Computed values

Crystal	Symmetry	Theory	Result
RbPd₃S₂	C2/m	r2SCAN+rVV10	net magnetic moment 0.00 μB/formula unit
orthorhombic chromium monoboride	-	AM05	total magnetic moment 0.00 μB per formula unit
CaCdW2O8	I-4	r2SCAN meta-GGA	total spin moment 0.00 μB/formula unit
HfSi₃₁	I4̄3m	r2SCAN meta-GGA	magnetic moment per formula unit 0.00 μB